Ba2Ni(BO3)2 (space group R-3m) by r²SCAN+U => net magnetic moment 0.0 μB/atom
monoclinic Ba2NiCoN2 (space group #12) by r2SCAN => net magnetic moment 0.0 μB/atom
tetragonal U2ReGe10 (space group #123) by r2SCAN => net magnetic moment 0.0 μB/atom
rhombohedral TlBiZr2Se6 (space group #148) by r2SCAN => net magnetic moment 0.0 μB/atom
Sc15SnGe32 (space group Cm) by r2SCAN => net magnetic moment 0.0 μB/atom
monoclinic LuSb3O9 (space group #11) by r²SCAN+rVV10 => net magnetic moment 0.0 μB/atom
orthorhombic LaCe2In2 (space group #44), +1.6% uniaxial strain parallel to [100] by MS-PBEl => net magnetic moment 0.4 μB/atom
orthorhombic tetraphosphorus trisulfide (space group #62) by r²SCAN+D4 => net magnetic moment 0.0 μB/atom
orthorhombic ThNi3 (space group #63) by r²SCAN+rVV10 => net magnetic moment 0.0 μB/atom
hexagonal PrPtPdIn (space group #186) by PBEsol+SOC => net magnetic moment 0.5 μB/atom
hcp cobalt metal (space group #194), under uniaxial strain of +2% in the [1-100] direction, other dimensions fixed by PBEsol => net magnetic moment 1.6 μB/atom; vs experimental value: unstrained Co (P63/mmc): saturation moment per atom 1.73 μB (bulk value)
cubic RePt6Ge (space group #225) by r2SCAN => net magnetic moment 0.0 μB/atom
tetragonal Sc5OsZn4 (space group #123) by r2SCAN => net magnetic moment 0.0 μB/atom
orthorhombic Cu2MnZrSe4 (space group #42) by HSE06 => net magnetic moment 0.0 μB/atom
monoclinic AlVNb2O8 (space group #8), FM state by HSE06 => net magnetic moment 0.2 μB/atom
trigonal MnTiSb2 (space group #164), spin-parallel state by BLYP+SOC => net magnetic moment 0.8 μB/atom
tetragonal TaNbMn2Ni4 (space group #123), m/n superlattice, m = 1, n = 1 by rSCAN => net magnetic moment 0.7 μB/atom
monoclinic Ba2Ag2HfSe5 (space group #12) by r²SCAN+rVV10 => net magnetic moment 0.0 μB/atom
trigonal SrNi2F6 (space group #162) by PBEsol => net magnetic moment 0.4 μB/atom
monoclinic Ge2IrO6 (space group #14) by r2SCAN => net magnetic moment 0.0 μB/atom
orthorhombic MgTiO(BO3) (space group #26) by r²SCAN+U => net magnetic moment 0.0 μB/atom
trigonal NaSn4Se8 (space group #164) by r²SCAN+rVV10 => net magnetic moment 0.0 μB/atom
orthorhombic AlB4O7F (space group #59) by r2SCAN => net magnetic moment 0.0 μB/atom
monoclinic Ca2IrInO6 (space group #12) by HSE06 => net magnetic moment 0.2 μB/atom